{"formula": "spinel ZnNi2O4", "xc": "WC", "total magnetic moment [μB per formula unit]": 2.00}
{"formula": "FeRuRh3", "sg": "P21/m", "xc": "r2SCAN", "magnetic moment [μB per formula unit]": 0.00}
{"formula": "rhombohedral Ag2Pt3IrSe8", "sg": "R-3m, rhombohedral", "xc": "r2SCAN+rVV10", "total spin moment [μB/formula unit]": 0.00}
{"formula": "hexagonal Ti3C2Sb", "sg": "P6_3/mmc, hexagonal", "xc": "r2SCAN", "net magnetic moment [μB/formula unit]": 0.00}